{"compound": "KScHf2O6", "space_group": "Amm2, #38", "method": "MACE-MPA-0 (machine-learned potential)", "unit cell volume (20 atoms) [Å³]": 281.3, "volume per atom [Å³]": 14.07}
{"compound": "PdIn6", "space_group": "P4/mmm, #123", "method": "r2SCAN", "unit cell volume (7 atoms) [Å³]": 171.8, "volume per atom [Å³]": 24.54}
{"compound": "Rb2HfIBr5", "space_group": "I4mm, #107", "method": "r²SCAN+rVV10", "unit cell volume [Å³]": 622.1, "number of atoms in the cell": 18}
{"compound": "CoPd3Ni4", "space_group": "I4/mmm, #139", "method": "r2SCAN", "unit cell volume (Z = 2) [Å³]": 198.3}
{"compound": "Sr2ZrNbO6", "space_group": "I4/m, #87", "method": "PBEsol", "unit cell volume [Å³]": 265.4, "number of atoms in the cell": 20}
{"compound": "Cu2Bi2HfO4S2", "space_group": "Fmmm, #69", "method": "SevenNet-l3i5 (machine-learned potential)", "unit cell volume [Å³]": 639.4, "number of atoms in the cell": 44}
{"compound": "cubic potassium tantalum oxide", "method": "PBEsol", "unit cell volume [Å³]": 63.53, "number of atoms in the cell": 5}
{"compound": "Ti6Cu4InPb5", "space_group": "Amm2, #38", "method": "PBEsol", "unit cell volume (32 atoms) [Å³]": 578.5, "volume per atom [Å³]": 18.08}
{"compound": "SrMgZn2Si2", "space_group": "P-3m1, #164", "method": "PBEsol", "unit cell volume (6 atoms) [Å³]": 116.9}
{"compound": "AuPSe4", "space_group": "P42/mcm, #132", "method": "r²SCAN+rVV10", "unit cell volume [Å³]": 390.4, "number of atoms in the cell": 12}
{"compound": "titanium mononitride", "space_group": "R3m, #160", "method": "r2SCAN", "unit cell volume (hexagonal axes, Z = 6) [Å³]": 115.1}
{"compound": "tetragonal triuranium silicide", "method": "SCAN", "unit cell volume (16 atoms) [Å³]": 289.3}
{"compound": "TlBa2IrTa2O9", "space_group": "P-3m1, #164", "method": "r2SCAN", "unit cell volume (15 atoms) [Å³]": 199.9}
{"compound": "lanthanum monofluoride", "space_group": "P-3, #147", "method": "r2SCAN", "unit cell volume (Z = 36) [Å³]": 1542}
{"compound": "Ru2IrO6", "space_group": "P321, #150", "method": "r2SCAN", "unit cell volume (27 atoms) [Å³]": 281.1}
{"compound": "Ho6YSe8", "space_group": "Fm-3m, #225", "method": "r²SCAN+rVV10", "unit cell volume [Å³]": 1460, "number of atoms in the cell": 60}
{"compound": "Ba2Ga3Si", "space_group": "P-6m2, #187", "method": "HSE06", "unit cell volume [Å³]": 168.0, "number of atoms in the cell": 6}
{"compound": "Na", "space_group": "Im-3m", "method": "SevenNet-l3i5 (machine-learned potential)", "unit cell volume (2 atoms) [Å³]": 73.39, "volume per atom [Å³]": 36.69}
{"compound": "K3FeS4", "space_group": "Fmm2, #42", "method": "PBE", "unit cell volume [Å³]": 910.4, "number of formula units Z": 4}
{"compound": "manganese diboride", "space_group": "P6/mmm, #191", "method": "PBE", "remark": "not the ground state", "unit cell volume (Z = 1) [Å³]": 22.61}
{"compound": "CdMgZn2Te4", "space_group": "I-4, #82", "method": "PET-OMat-S (machine-learned potential)", "unit cell volume (16 atoms) [Å³]": 517.7}
{"compound": "YAl(BO3)2", "space_group": "R-3, #148", "method": "r2SCAN", "unit cell volume (hexagonal axes, 30 atoms) [Å³]": 291.9}
{"compound": "BaMn2O3", "space_group": "Immm, #71", "method": "r2SCAN", "unit cell volume (12 atoms) [Å³]": 167.6}
{"compound": "ZnSnO2", "space_group": "Imma, #74", "method": "MACE-MPA-0+D3(BJ) (machine-learned potential)", "unit cell volume [Å³]": 274.8, "number of atoms in the cell": 16}